DFT results

petedunnite (CaZnSi2O6) in C2/c, (110) face, terminated by O (out of SiO2), with SiO (out of SiO2) and O beneath
functional: r²SCAN
surface energy per unit area: 1.00 J/m2

Ra2TcF8 in C2/m
functional: r²SCAN
energy above the hull (EAH): 0.0 meV atom⁻¹
cohesive energy (E_coh): 4.86 eV per atom
density ρ: 5.45 g/cm^3
E_form (SOC): -3.381 eV per atom

MgGa2Se2S2 in R-3m
functional: r²SCAN+rVV10
remark: without LO-TO splitting
ω_max(Γ): 461 1/cm

TiRhIr2Al4 in R-3m
functional: r²SCAN
theoretical band gap with SOC: 0.00 eV